Ag2 Al2 S1 Te3 (C2, #5), Br_{S}, sublattice concentration 1/4; rev-vdW-DF2 (remark: doubtful: it includes the strain energy of another functional's geometry); substitution energy E_sub: 1.58 eV
Sc3PdNi2 (P4/mmm), Fe substituting for Ni, 1 in 8; AM05 (remark: doubtful: it includes the strain energy of another functional's geometry); substitution energy E_sub: 0.70 eV
Br1 Lu1 S1 (Pmmn, #59), I_{S}, sublattice concentration 1/8; LDA (remark: doubtful: it includes the strain energy of another functional's geometry); substitution energy E_sub: 1.99 eV
Mo3 Se6 Te2 Ti1 (Imm2, #44), Br_{Se} (next to 3 Mo), sublattice concentration 1/12; r2SCAN-L (remark: doubtful: it includes the strain energy of another functional's geometry); substitution energy E_sub: 0.43 eV